When HO2Y (P21/m) is calculated with r2SCAN meta-GGA, the occupation n_4d per Y atom is 1.2, the band center ε_4d − E_VBM of occupied Y states is -2.22 eV, the occupation n_2p per O atom is 5.0, the band center ε_2p − E_VBM of occupied O states is -2.06 eV, the occupation n_1s per H atom is 0.3 and the band center ε_1s − E_VBM of occupied H states is -5.81 eV.

When C10H16MgO14 (P2/m) is calculated with r²SCAN+rVV10, the occupation n_1s per H atom is 0.4, the band center ε_1s − E_VBM of occupied H states is -6.52 eV, the occupation n_2p per C atom is 2.4, the band center ε_2p − E_VBM of occupied C states is -4.95 eV, the occupation n_2p per O atom is 4.9 and the band center ε_2p − E_VBM of occupied O states is -3.26 eV.

We ran r²SCAN+rVV10 on C4H16I4N2O2Pb (P21/c) and found that its occupation n_5p per I atom is 5.5 and its band center ε_5p − E_VBM of occupied I states is -1.38 eV.

We ran r²SCAN+rVV10 on C7H6ClNS (P21/c) and found that its occupation n_3p per S atom is 4.4, its band center ε_3p − E_VBM of occupied S states is -1.26 eV, its occupation n_3p per Cl atom is 5.1 and its band center ε_3p − E_VBM of occupied Cl states is -3.44 eV.

We ran r²SCAN+rVV10 on Ag3Ba2Bi4Zn (P-4m2) and found that its occupation n_6s per Bi atom is 1.9, its normalized first moment of the occupied Bi 6s projected density of states about EF is -11.17 eV, its occupation n_6p per Bi atom is 4.1 and its normalized first moment of the occupied Bi 6p projected density of states about EF is -2.73 eV.

When rhombohedral C60 polymer (C) (R-3m) is calculated with r²SCAN+rVV10, the occupation n_2p per C atom is 2.9 and the band center ε_2p − E_VBM of occupied C states is -6.47 eV.

When FeSe5U2 (C2/c) is calculated with r2SCAN meta-GGA, the occupation n_3d per Fe atom is 6.3, the band center ε_3d − E_VBM of occupied Fe states is -3.57 eV, the occupation n_6d per U atom is 2.3, the occupation n_5f per U atom is 2.9, the band center ε_5f − E_VBM of occupied U states is -0.85 eV and the occupation n_4p per Se atom is 4.5.

We ran r2SCAN meta-GGA on Ca5CdPb3 (P63/mcm) and found that its occupation n_4d per Cd atom is 10, its normalized first moment of the occupied Cd 4d projected density of states about EF is -9.09 eV, its occupation n_6s per Pb atom is 1.8, its normalized first moment of the occupied Pb 6s projected density of states about EF is -8.30 eV, its occupation n_6p per Pb atom is 4.1 and its normalized first moment of the occupied Pb 6p projected density of states about EF is -1.36 eV.

We ran r²SCAN+rVV10 on TlAsS2 (P21/c) and found that its occupation n_6s per Tl atom is 1.9, its band center ε_6s − E_VBM of occupied Tl states is -3.98 eV, its occupation n_6p per Tl atom is 1.0, its occupation n_4s per As atom is 1.7, its band center ε_4s − E_VBM of occupied As states is -10.39 eV and its occupation n_4p per As atom is 2.7.

We ran r²SCAN+rVV10 on ClCo2ISe2 (Pmm2) and found that its occupation n_3d per Co atom is 7.7, its normalized first moment of the occupied Co 3d projected density of states about EF is -1.74 eV, its occupation n_4p per Se atom is 4.3, its normalized first moment of the occupied Se 4p projected density of states about EF is -3.93 eV, its occupation n_5p per I atom is 5.2 and its normalized first moment of the occupied I 5p projected density of states about EF is -2.67 eV.

We ran r²SCAN+rVV10 on AuCaScTe3 (Cmcm) and found that its occupation n_5p per Te atom is 4.8 and its band center ε_5p − E_VBM of occupied Te states is -3.12 eV.

When AgScYZn (F-43m) is calculated with r2SCAN meta-GGA, the occupation n_3d per Zn atom is 9.9 and the normalized first moment of the occupied Zn 3d projected density of states about EF is -7.19 eV.